Compound	Symmetry	System	Functional	Result
L10 PdAg	-	(110) surface plane	r2SCAN meta-GGA	electron work function 4.76 eV
C₁₃H₂₂SSi₂	No. 2	-	r2SCAN+rVV10	energy above hull (E_hull) 195 meV per atom; cohesion energy 4.37 eV/atom; ρ_calc 1.14 g/cm^3
RaTa₆O₁₆	No. 38	-	r2SCAN shifted to the HSE06 gap	refractive index for 589 nm light polarised parallel to the a-axis 2.36; n (E ∥ b, λ = 589 nm) 2.11; real part of the refractive index for E ∥ c at 589 nm 2.18
ordered BaZr₀.₅Ti₀.₅N₂	No. 99	calculated at 600 K	r2SCAN meta-GGA	median mean free path Λ of thermal energy carriers 12 nm; median speed of heat-carrying phonons 2.5 km s⁻¹; median τ of heat-carrying phonons 4.8 ps